Calculated properties

formula & space group & case & method & remark & result \\
\hline
KAg$_{3}$Sn$_{4}$Si$_{6}$As$_{12}$ & #160 & temperature: 300, bands: hse06, carriers: holes, doping: 19 & strained cells' levels (r2SCAN, without spin-orbit coupling) & - & hole deformation potential 0.7 eV \\
NaCu3Te2 & R-3m & electrons & r2SCAN + spin-orbit coupling & The undoped crystal's own electrons and holes change the coefficient by 10 μV/K or more up to 10¹⁸ per cm³ at 600 K and up to 10¹⁹ at 900 K, and the second set's often at heavier doping and lower temperature too. Those values hang on the gap, and on giving electrons and holes the same relaxation time. r2SCAN usually makes a gap too narrow. HSE06 gives these bands a gap of 0.79 eV & maximum power factor divided by relaxation time at 300 K with a Seebeck coefficient magnitude of at least 100 μV/K 1.2 ×10¹⁰ W/(m K² s); maximum power factor divided by relaxation time at 600 K with a Seebeck coefficient magnitude of at least 100 μV/K 36 ×10¹⁰ W/(m K² s) \\